Hf₂Si₂SeS (space group P4mm) by r2SCAN -> unit cell volume 106.4 Å³, number of formula units Z 1
Ra2SI2 (space group P-3m1) by r2SCAN -> cell volume 238.8 Å³, number of atoms in the cell 5